Computed values

At the r2SCAN level, tetragonal NbCrIr₂ [P4/mmm] shows a volume of the unit cell of 59.44 Å³, a number of formula units Z of 1 and a volume per atom of 14.86 Å³.

At the HSE06 level, ZnN4H8Cl2 [C2/m] shows a unit cell volume of 294.6 Å³ and a number of formula units Z of 2.

At the PBEsol level, tetragonal LaY₂Cu [P4mm] shows a unit-cell volume of 107.6 Å³, a number of atoms in the cell of 4 and a volume per atom of 26.90 Å³.

According to rev-vdW-DF2, tetragonal CaY₂Au₃ [P4/mmm] has a volume of the conventional unit cell of 139.0 Å³ and a number of formula units Z of 1.